Calculated properties

r²SCAN run on AuCu3-type TmTl3 finished: σ_abs/V for a small spherical nanoparticle in water at λ = 400–700 nm = 15 μm²/μm³, σ_abs/V for a small spherical nanoparticle in water at λ = 700–1350 nm = 2.5 μm²/μm³
HSE06 run on amorphous In2O3, Cl on O's site, mean over sites, Fermi level at the valence band's top, against Cl2 molecules and O2 molecules (remark: this method failed its lab check; a learned potential made the glass) finished: E_f (q = +1) = -0.41 eV